Computed values

[r²SCAN+U] hollandite KCr4O8 (remark: metallic, and in good metals electrons carry most of the heat): bulk over shear modulus = 2.91, longitudinal sound speed = 7.17 km/s, transverse sound speed = 3.48 km/s, mean sound speed = 3.91 km/s, Debye temperature = 527 K, minimum lattice thermal conductivity = 1.6 W/(m K)
[r2SCAN meta-GGA] Ti4RuRh3 (P4/mmm, tetragonal) (remark: metallic, and in good metals electrons carry most of the heat): bulk over shear modulus = 4.68, longitudinal sound speed = 5.65 km/s, transverse sound speed = 2.30 km/s, mean sound speed = 2.61 km/s, Debye temperature = 317 K, minimum lattice thermal conductivity = 0.95 W/(m K)
[r2SCAN meta-GGA] LaMgIn (P-62m, hexagonal) (remark: metallic, and in good metals electrons carry most of the heat): bulk over shear modulus = 1.42, longitudinal sound speed = 4.22 km/s, transverse sound speed = 2.54 km/s, mean sound speed = 2.81 km/s, Debye temperature = 273 K, minimum lattice thermal conductivity = 0.55 W/(m K)
[r²SCAN+rVV10] Y5Te4S (I4/mmm) (remark: metallic, and in good metals electrons carry most of the heat): bulk over shear modulus = 1.94, longitudinal sound speed = 4.30 km/s, transverse sound speed = 2.38 km/s, mean sound speed = 2.65 km/s, Debye temperature = 262 K, minimum lattice thermal conductivity = 0.55 W/(m K)
[r2SCAN meta-GGA] CaBe2Ge2-type HoIr2Si2 (remark: metallic, and in good metals electrons carry most of the heat): bulk over shear modulus = 2.82, longitudinal sound speed = 4.88 km/s, transverse sound speed = 2.39 km/s, mean sound speed = 2.69 km/s, Debye temperature = 315 K, minimum lattice thermal conductivity = 0.83 W/(m K)
[r2SCAN meta-GGA] CaVO2(PO4) (P2_1/c, monoclinic): bulk over shear modulus = 2.30, longitudinal sound speed = 6.51 km/s, transverse sound speed = 3.42 km/s, mean sound speed = 3.82 km/s, Debye temperature = 500 K, minimum lattice thermal conductivity = 1.4 W/(m K)
[r2SCAN meta-GGA] Hf2Ta4C3P3 (C2/c, monoclinic) (remark: metallic, and in good metals electrons carry most of the heat): bulk over shear modulus = 1.49, longitudinal sound speed = 6.05 km/s, transverse sound speed = 3.60 km/s, mean sound speed = 3.99 km/s, Debye temperature = 494 K, minimum lattice thermal conductivity = 1.3 W/(m K)
[r2SCAN meta-GGA] Ho2(C2O4)(HPO3)2·4H2O (P-1, triclinic): bulk over shear modulus = 1.93, longitudinal sound speed = 4.93 km/s, transverse sound speed = 2.73 km/s, mean sound speed = 3.04 km/s, Debye temperature = 418 K, minimum lattice thermal conductivity = 1.2 W/(m K)
[r2SCAN meta-GGA] Mg3Ru2PdSn3 (P-62m, hexagonal) (remark: metallic, and in good metals electrons carry most of the heat): bulk over shear modulus = 2.39, longitudinal sound speed = 4.79 km/s, transverse sound speed = 2.48 km/s, mean sound speed = 2.78 km/s, Debye temperature = 318 K, minimum lattice thermal conductivity = 0.80 W/(m K)
[r2SCAN meta-GGA] La2MgPd4Sb3 (P-4m2, tetragonal) (remark: metallic, and in good metals electrons carry most of the heat): bulk over shear modulus = 3.34, longitudinal sound speed = 4.06 km/s, transverse sound speed = 1.88 km/s, mean sound speed = 2.12 km/s, Debye temperature = 224 K, minimum lattice thermal conductivity = 0.55 W/(m K)
[r²SCAN+rVV10] PS3F (Pc, monoclinic): bulk over shear modulus = 2.40, longitudinal sound speed = 2.92 km/s, transverse sound speed = 1.51 km/s, mean sound speed = 1.69 km/s, Debye temperature = 178 K, minimum lattice thermal conductivity = 0.42 W/(m K)
[r2SCAN meta-GGA] Ca2Mg3 (P4/mmm, tetragonal) (remark: metallic, and in good metals electrons carry most of the heat): bulk over shear modulus = 1.99, longitudinal sound speed = 5.22 km/s, transverse sound speed = 2.86 km/s, mean sound speed = 3.19 km/s, Debye temperature = 308 K, minimum lattice thermal conductivity = 0.64 W/(m K)
[r2SCAN meta-GGA] Ta2CoNiIr2Zn2 (P-4m2) (remark: metallic, and in good metals electrons carry most of the heat): bulk over shear modulus = 3.87, longitudinal sound speed = 4.62 km/s, transverse sound speed = 2.02 km/s, mean sound speed = 2.28 km/s, Debye temperature = 282 K, minimum lattice thermal conductivity = 0.83 W/(m K)
[r2SCAN meta-GGA] Mg2PtSn2 (P-1, triclinic) (remark: metallic, and in good metals electrons carry most of the heat): bulk over shear modulus = 3.84, longitudinal sound speed = 3.25 km/s, transverse sound speed = 1.43 km/s, mean sound speed = 1.61 km/s, Debye temperature = 171 K, minimum lattice thermal conductivity = 0.43 W/(m K)
[r2SCAN meta-GGA] Ni2RhGa (P4/mmm, tetragonal) (remark: metallic, and in good metals electrons carry most of the heat): bulk over shear modulus = 2.99, longitudinal sound speed = 5.45 km/s, transverse sound speed = 2.62 km/s, mean sound speed = 2.94 km/s, Debye temperature = 381 K, minimum lattice thermal conductivity = 1.1 W/(m K)
[r2SCAN meta-GGA] Ti10GeSb6 (P-31m) (remark: metallic, and in good metals electrons carry most of the heat): bulk over shear modulus = 1.87, longitudinal sound speed = 5.55 km/s, transverse sound speed = 3.10 km/s, mean sound speed = 3.45 km/s, Debye temperature = 389 K, minimum lattice thermal conductivity = 0.94 W/(m K)